Computed values

| Crystal | Symmetry | Functional | Result |
|---|---|---|---|
| Pd2AuSi4 | R-3m | DFT (r2SCAN) | energy above hull 152 meV/atom; cohesive energy 4.47 eV/atom; states at Fermi level 0.27 per eV per atom; unenhanced Sommerfeld coefficient 4.41 mJ/(mol K²); density 7.57 g/cm³; formation energy with spin-orbit coupling -0.154 eV/atom |
| Ba7InSb2O2 | I4/mmm | r2SCAN+rVV10 | energy above hull 15 meV/atom; cohesive energy 4.10 eV/atom; states at Fermi level 0.12 per eV per atom; unenhanced Sommerfeld coefficient 3.4 mJ/(mol K²); density 5.38 g/cm³; formation energy with spin-orbit coupling -1.644 eV/atom |
| Y5In2O2 | Imma, #74 | DFT (r2SCAN) | energy above hull 80 meV/atom; cohesive energy 5.14 eV/atom; states at Fermi level 0.44 per eV per atom; unenhanced Sommerfeld coefficient 9.36 mJ/(mol K²); density 5.50 g/cm³ |
| HfNiCuIn | F-43m, #216 | DFT (r2SCAN) | energy above hull 13 meV/atom; cohesive energy 4.67 eV/atom; states at Fermi level 0.38 per eV per atom; unenhanced Sommerfeld coefficient 3.56 mJ/(mol K²); density 11.12 g/cm³; formation energy with spin-orbit coupling -0.342 eV/atom |